{"formula": "O7 Os1 Tb3", "sg": "Cmcm", "xc": "r2SCAN meta-GGA", "mean-field transition temperature T_MF without 4f moments [K]": 274, "Weiss temperature neglecting the 4f magnetic moments [K]": -256, "width of the magnon spectrum [meV]": 54, "largest spin-wave velocity [km s⁻¹]": 30}